Simulation summary

Crystal & Space group & System & Theory & Direction-averaged surface stress (tensile positive) [N/m] \\
\hline
Al$_2$Fe$_8$Si & C2/m & (112) slab, top layer Al2Fe8Si, then Al2Fe8Si & r2SCAN meta-GGA & 1.9 \\
Yb$_2$Ge & Pnma & (001) slab, top layer Yb, then Ge & r2SCAN meta-GGA & -0.1 \\